{"formula": "VRhPdAu", "sg": "P4mm", "xc": "r²SCAN", "unit cell volume (Z = 1) [Å³]": 59.92, "volume per atom [Å³]": 14.98}
{"formula": "Mo2N", "sg": "P63/mmc", "xc": "PET-MAD-S 1.6 (machine-learned potential)", "conventional cell volume (Z = 2) [Å³]": 71.23, "volume per atom [Å³]": 11.87}
{"formula": "CuIn₂Sb₂ (copper indium antimonide)", "sg": "P2₁/c", "xc": "PBEsol", "cell volume V [Å³]": 235.2, "number of formula units Z": 2}
{"formula": "NdB₂C₂", "sg": "P4/mbm", "xc": "r²SCAN", "volume of the conventional unit cell (10 atoms) [Å³]": 110.9, "volume per atom [Å³]": 11.09}
{"formula": "Sc-Pt-Al compound Sc₃Pt₂Al", "sg": "Immm", "xc": "HSE06", "unit-cell volume [Å³]": 227.1, "number of formula units Z": 2}
{"formula": "La₅Ge₃ (lanthanum germanide)", "sg": "P6₃/mcm", "xc": "HSEsol", "unit cell volume (16 atoms) [Å³]": 476.2, "volume per atom [Å³]": 29.76}
{"formula": "Ni6PdAl", "sg": "P4/mmm", "xc": "r²SCAN", "unit cell volume [Å³]": 90.88, "number of atoms in the cell": 8, "volume per atom [Å³]": 11.36}
{"formula": "LaBe₂N₂ (lanthanum beryllium nitride)", "sg": "P4/mbm", "xc": "r2SCAN+rVV10", "unit cell volume [Å³]": 117.1, "number of formula units Z": 2, "volume per atom [Å³]": 11.71}
{"formula": "SnS (tin sulfide)", "sg": "P2₁/m", "xc": "r2SCAN+rVV10", "volume of the unit cell [Å³]": 96.88, "number of formula units Z": 2}
{"formula": "Ru-Al compound RuAl₅", "sg": "I4/mcm", "xc": "TM", "cell volume [Å³]": 389.2, "number of formula units Z": 4, "volume per atom [Å³]": 16.22}
{"formula": "Ti₃N₂O₃", "sg": "Cmc2₁", "xc": "WC", "unit cell volume [Å³]": 365.6, "number of atoms in the cell": 32}
{"formula": "KCr₃SiO₈", "sg": "Cm", "xc": "PBEsol", "volume of the unit cell [Å³]": 265.5, "number of atoms in the cell": 26}
{"formula": "rock-salt KBr", "xc": "r2SCAN+rVV10", "volume of the unit cell [Å³]": 280.4, "number of formula units Z": 4}
{"formula": "InGaAl₂N₄ (indium gallium aluminum nitride)", "sg": "Cm", "xc": "PBEsol", "volume of the conventional unit cell [Å³]": 190.1, "number of formula units Z": 2}
{"formula": "TiTaGe₂Si₂", "sg": "C2", "xc": "PBEsol", "volume of the unit cell (12 atoms) [Å³]": 178.6}
{"formula": "rock-salt CsBr", "sg": "Fm-3m", "xc": "PBEsol", "conventional cell volume [Å³]": 371.3, "number of formula units Z": 4}
{"formula": "Cd2SSe", "sg": "P4/mmm", "xc": "PBE+D3", "volume of the unit cell [Å³]": 86.52, "number of formula units Z": 1}
{"formula": "Sr-Ni-Ag compound Sr₂NiAg", "sg": "P6₃/mmc", "xc": "r2SCAN+rVV10", "unit cell volume (Z = 2) [Å³]": 258.1}
{"formula": "YBi₂SbTe₆", "sg": "C2/m", "xc": "r2SCAN+rVV10", "unit-cell volume (Z = 4) [Å³]": 1390, "volume per atom [Å³]": 34.75}
{"formula": "beta-quartz GeO₂", "sg": "P6₂22", "xc": "PBE", "unit cell volume [Å³]": 151.4, "number of formula units Z": 3}
{"formula": "Ca-Zn-Cd compound Ca₃Zn₂Cd₂", "sg": "Immm", "xc": "r²SCAN", "conventional cell volume [Å³]": 366.1, "number of formula units Z": 2, "volume per atom [Å³]": 26.15}
{"formula": "Rb₂PbSnCl₆ (rubidium lead tin chloride)", "sg": "P4/mmm", "xc": "revPBE+D3(BJ)", "unit cell volume [Å³]": 354.0, "number of formula units Z": 1}
{"formula": "TiSiO4", "sg": "I-4", "xc": "r²SCAN", "cell volume [Å³]": 247.9, "number of atoms in the cell": 12, "volume per atom [Å³]": 20.66}
{"formula": "wurtzite GeSi", "xc": "r2SCAN+rVV10", "volume of the unit cell (4 atoms) [Å³]": 84.60}